[r2SCAN+rVV10] FeIn2Se4 (I-42m): bulk-to-shear modulus ratio = 2.00, longitudinal acoustic velocity = 3.37 km/s, transverse speed of sound = 1.85 km/s, average elastic wave velocity vm = 2.06 km/s, characteristic Debye temperature Θ = 204 K, κph,min = 0.43 W/(m K)
[r2SCAN+U] Ba₂MgFe₂B₂P₄O₁₈ (P1, triclinic): bulk-to-shear modulus ratio = 2.03, longitudinal acoustic velocity = 6.31 km/s, transverse speed of sound = 3.44 km/s, average elastic wave velocity vm = 3.84 km/s, characteristic Debye temperature Θ = 498 K, κph,min = 1.4 W/(m K)
[r²SCAN] BaRh₂Al₃ (Cmcm, orthorhombic) (remark: metallic, and in good metals electrons carry most of the heat): bulk-to-shear modulus ratio = 2.13, longitudinal acoustic velocity = 5.20 km/s, transverse speed of sound = 2.79 km/s, average elastic wave velocity vm = 3.12 km/s, characteristic Debye temperature Θ = 344 K, κph,min = 0.82 W/(m K)
[r²SCAN] Sc₅Rh₄Pd (P4/mmm, tetragonal) (remark: metallic, and in good metals electrons carry most of the heat): bulk-to-shear modulus ratio = 3.23, longitudinal acoustic velocity = 5.26 km/s, transverse speed of sound = 2.46 km/s, average elastic wave velocity vm = 2.77 km/s, characteristic Debye temperature Θ = 322 K, κph,min = 0.86 W/(m K)
[r²SCAN] Ti4TaRh5 (P4/mmm) (remark: metallic, and in good metals electrons carry most of the heat): bulk-to-shear modulus ratio = 3.07, longitudinal acoustic velocity = 5.55 km/s, transverse speed of sound = 2.64 km/s, average elastic wave velocity vm = 2.97 km/s, characteristic Debye temperature Θ = 360 K, κph,min = 1.0 W/(m K)
[r²SCAN] Ba₂RhAuGa (P4/nmm, tetragonal) (remark: metallic, and in good metals electrons carry most of the heat): bulk-to-shear modulus ratio = 1.90, longitudinal acoustic velocity = 2.74 km/s, transverse speed of sound = 1.52 km/s, average elastic wave velocity vm = 1.69 km/s, characteristic Debye temperature Θ = 160 K, κph,min = 0.32 W/(m K)
[r2SCAN+rVV10] RbScGeSe₃ (P2₁/m, monoclinic): bulk-to-shear modulus ratio = 1.59, longitudinal acoustic velocity = 3.57 km/s, transverse speed of sound = 2.08 km/s, average elastic wave velocity vm = 2.31 km/s, characteristic Debye temperature Θ = 226 K, κph,min = 0.46 W/(m K)
[r²SCAN] Eu2Pt2O7 (Fd-3m): bulk-to-shear modulus ratio = 2.19, longitudinal acoustic velocity = 5.66 km/s, transverse speed of sound = 3.02 km/s, average elastic wave velocity vm = 3.37 km/s, characteristic Debye temperature Θ = 433 K, κph,min = 1.2 W/(m K)
[r²SCAN] SrMg2Sn2O7 (I4/mmm): bulk-to-shear modulus ratio = 1.71, longitudinal acoustic velocity = 7.07 km/s, transverse speed of sound = 4.06 km/s, average elastic wave velocity vm = 4.51 km/s, characteristic Debye temperature Θ = 585 K, κph,min = 1.6 W/(m K)
[r²SCAN] kesterite-type Ag₂ZnGeS₄: bulk-to-shear modulus ratio = 3.54, longitudinal acoustic velocity = 4.41 km/s, transverse speed of sound = 2.00 km/s, average elastic wave velocity vm = 2.25 km/s, characteristic Debye temperature Θ = 241 K, κph,min = 0.60 W/(m K)
[r²SCAN] NiSc₆Se₅ (C2/m, monoclinic) (remark: metallic, and in good metals electrons carry most of the heat): bulk-to-shear modulus ratio = 1.41, longitudinal acoustic velocity = 5.34 km/s, transverse speed of sound = 3.22 km/s, average elastic wave velocity vm = 3.56 km/s, characteristic Debye temperature Θ = 388 K, κph,min = 0.88 W/(m K)
[r²SCAN] TaVGeC (P6̄m2, hexagonal) (remark: metallic, and in good metals electrons carry most of the heat): bulk-to-shear modulus ratio = 1.96, longitudinal acoustic velocity = 5.85 km/s, transverse speed of sound = 3.22 km/s, average elastic wave velocity vm = 3.59 km/s, characteristic Debye temperature Θ = 455 K, κph,min = 1.2 W/(m K)